First-principles data

crystal	symmetry	method	result
As3BaCu2Ta	C2, #5	r2SCAN	volume of the unit cell 673.7 Å³; number of formula units Z 4
Be2MgP2	P-3m1, #164	PBEsol	volume of the unit cell 70.37 Å³; number of formula units Z 1
Pt3Ni7	C2/m	MEAM (force field)	volume of the unit cell (Z = 2) 243.9 Å³; volume per atom 12.20 Å³
Ga3NSb2	F222, #22	SG4	volume of the unit cell (24 atoms) 517.9 Å³
C14H8O2	P2_1/c, #14	rVV10	volume of the unit cell (48 atoms) 468.8 Å³
AlNiPdSiSr	Pma2, #28	HSE06	volume of the unit cell 361.5 Å³; number of atoms in the cell 20
GaInN2	P-4m2	LAK	volume of the unit cell 55.56 Å³; number of formula units Z 1; volume per atom 13.89 Å³
La8P3NTe4	R-3m	r2SCAN+rVV10	volume of the unit cell (hexagonal axes, Z = 3) 1401 Å³; volume per atom 29.19 Å³
ScVB4	P6/mmm	rev-vdW-DF2	volume of the unit cell (6 atoms) 52.46 Å³; volume per atom 8.744 Å³
B2 AgSc	Pm-3m, #221	optB88-vdW	volume of the unit cell (2 atoms) 40.45 Å³
Co3Fe2Pt	Cmmm, #65	PBEsol	volume of the unit cell (12 atoms) 140.0 Å³
PtRh2Zn	Cmmm, #65	PBEsol	volume of the unit cell 110.6 Å³; number of formula units Z 2
WPtNi2Ge2	P4mm	HSE06	volume of the unit cell (Z = 1) 80.95 Å³; volume per atom 13.49 Å³
Te2Y	C2/m, #12	PBEsol	volume of the unit cell 349.9 Å³; number of formula units Z 4
4H-CSi	-	PBEsol	volume of the unit cell 82.80 Å³; number of atoms in the cell 8
Br3ClH4Yb4	I4mm, #107	HSE06	volume of the unit cell 503.4 Å³; number of atoms in the cell 24